Calculated properties

compound & symmetry & system & theory & cleavage energy [meV/Å²] & tensile surface stress averaged over directions [N/m] \\
\hline
(0001) CrSiTe₃ surface & R3̄, rhombohedral & 3 Te termination above Si & r2SCAN+rVV10 & 18.9 & 0.1 \\
(0001) As₂Se₃ surface & P3̄m1, trigonal & Se termination above As & r2SCAN+rVV10 & 20.6 & 0.1 \\
(010) SnS surface & Cmcm, orthorhombic & Sn termination above S & r2SCAN+rVV10 & 14.1 & -0.1 \\
W3Se4S2 & P-6m2 & (0001) surface, ending in Se over W, Se and S & r2SCAN+rVV10 & 16.7 & 0.0 \\